MgSe0.75Te0.25/AlSb on InAs(110) by HSE06 + spin-orbit coupling → valence band offset of MgSe₀.₇₅Te₀.₂₅ with respect to AlSb -1.841 eV, calculated energy gap of MgSe₀.₇₅Te₀.₂₅ 2.886 eV, calculated energy gap of AlSb 1.362 eV
Al0.125Ga0.875N/In0.125Al0.3125Ga0.5625N on GaN(0001) by HSE06 + spin-orbit coupling (remark: this method failed a lab check: barrier for holes) → valence band offset of Al₀.₁₂₅Ga₀.₈₇₅N with respect to In₀.₁₂₅Al₀.₃₁₂₅Ga₀.₅₆₂₅N -0.0844 eV
BaZr₀.₅Ti₀.₅O₃/BaSn₀.₂₅Ge₀.₇₅O₃ interface on BaHf₀.₅Ti₀.₅O₃(001) by a dielectric-dependent hybrid + spin-orbit coupling → valence band offset of BaZr₀.₅Ti₀.₅O₃ with respect to BaSn₀.₂₅Ge₀.₇₅O₃ -0.278 eV, calculated energy gap of BaZr₀.₅Ti₀.₅O₃ 4.094 eV, calculated energy gap of BaSn₀.₂₅Ge₀.₇₅O₃ 1.781 eV
β-AlGaO3/β-Al0.25In0.5Ga1.25O3 on β-Ga2O3(010) by a dielectric-dependent hybrid + spin-orbit coupling (remark: this method failed a lab check: barrier for holes) → valence band offset of β-AlGaO₃ with respect to β-Al₀.₂₅In₀.₅Ga₁.₂₅O₃ -0.136 eV
GaN/AlGaN (Al fraction 0.4375) interface on GaN(0001) by HSE06 + spin-orbit coupling (remark: this method failed a lab check: barrier for holes) → valence band offset of GaN with respect to Al₀.₄₃₇₅Ga₀.₅₆₂₅N 0.290 eV
PbTiO₃/KNb₀.₅Sb₀.₅O₃ interface on KNb₀.₅Sb₀.₅O₃(001) by a dielectric-dependent hybrid + spin-orbit coupling → valence band offset of PbTiO₃ with respect to KNb₀.₅Sb₀.₅O₃ 1.43 eV, calculated energy gap of PbTiO₃ 2.38 eV, calculated energy gap of KNb₀.₅Sb₀.₅O₃ 4.53 eV
PbSnO3/Ba0.5Sr0.5HfO3 on PbSnO3(001) by a dielectric-dependent hybrid + spin-orbit coupling → valence band offset of PbSnO₃ with respect to Ba₀.₅Sr₀.₅HfO₃ 0.965 eV, calculated energy gap of PbSnO₃ 3.00 eV, calculated energy gap of Ba₀.₅Sr₀.₅HfO₃ 6.01 eV
InAlAs (In fraction 0.625)/MgSe interface on Zn₀.₄₃₇₅Cd₀.₅₆₂₅Se(110) by HSE06 + spin-orbit coupling → valence band offset of In₀.₆₂₅Al₀.₃₇₅As with respect to MgSe 1.796 eV, calculated energy gap of In₀.₆₂₅Al₀.₃₇₅As 1.144 eV, calculated energy gap of MgSe 3.538 eV
β-Ga₂O₃/β-Al₁.₂₅In₀.₂₅Ga₀.₅O₃ interface on β-Al₀.₅Ga₁.₅O₃(001) by a dielectric-dependent hybrid + spin-orbit coupling (remark: this method failed a lab check: barrier for holes) → valence band offset of β-Ga₂O₃ with respect to β-Al₁.₂₅In₀.₂₅Ga₀.₅O₃ 0.197 eV
GaN/In₀.₁₂₅Al₀.₇₅Ga₀.₁₂₅N interface on GaN(0001) by HSE06 + spin-orbit coupling (remark: this method failed a lab check: barrier for holes) → valence band offset of GaN with respect to In₀.₁₂₅Al₀.₇₅Ga₀.₁₂₅N 0.368 eV
In₀.₃₇₅Al₀.₅Ga₀.₁₂₅As₀.₁₈₇₅P₀.₈₁₂₅/In₀.₂₅Al₀.₅₆₂₅Ga₀.₁₈₇₅As₀.₇₅P₀.₂₅ interface on GaAs(001) by HSE06 + spin-orbit coupling → valence band offset of In₀.₃₇₅Al₀.₅Ga₀.₁₂₅As₀.₁₈₇₅P₀.₈₁₂₅ with respect to In₀.₂₅Al₀.₅₆₂₅Ga₀.₁₈₇₅As₀.₇₅P₀.₂₅ -0.302 eV, calculated energy gap of In₀.₃₇₅Al₀.₅Ga₀.₁₂₅As₀.₁₈₇₅P₀.₈₁₂₅ 2.095 eV, calculated energy gap of In₀.₂₅Al₀.₅₆₂₅Ga₀.₁₈₇₅As₀.₇₅P₀.₂₅ 1.891 eV
β-Al₀.₇₅In₀.₂₅GaO₃/β-Ga₂O₃ interface on β-In₀.₂₅Ga₁.₇₅O₃(2̄01) by a dielectric-dependent hybrid + spin-orbit coupling (remark: this method failed a lab check: barrier for holes) → valence band offset of β-Al₀.₇₅In₀.₂₅GaO₃ with respect to β-Ga₂O₃ 0.026 eV
ZnCdSe (Zn fraction 0.625)/AlAs interface on Hg₀.₃₇₅Mg₀.₆₂₅S(110) by HSE06 + spin-orbit coupling → valence band offset of Zn₀.₆₂₅Cd₀.₃₇₅Se with respect to AlAs -0.454 eV, calculated energy gap of Zn₀.₆₂₅Cd₀.₃₇₅Se 1.849 eV, calculated energy gap of AlAs 1.934 eV
AgTaO₃/LaGaO₃ interface on AgTaO₃(001) by a dielectric-dependent hybrid + spin-orbit coupling → valence band offset of AgTaO₃ with respect to LaGaO₃ 0.632 eV, calculated energy gap of AgTaO₃ 3.324 eV, calculated energy gap of LaGaO₃ 5.692 eV
β-Al0.5In0.25Ga1.25O3/β-Al0.5Ga1.5O3 on β-Ga2O3(−201) by a dielectric-dependent hybrid + spin-orbit coupling (remark: this method failed a lab check: barrier for holes) → valence band offset of β-Al₀.₅In₀.₂₅Ga₁.₂₅O₃ with respect to β-Al₀.₅Ga₁.₅O₃ 0.164 eV
LaScO₃/YScO₃ interface on SrSnO₃(001) by a dielectric-dependent hybrid + spin-orbit coupling → valence band offset of LaScO₃ with respect to YScO₃ -0.097 eV, calculated energy gap of LaScO₃ 6.173 eV, calculated energy gap of YScO₃ 6.313 eV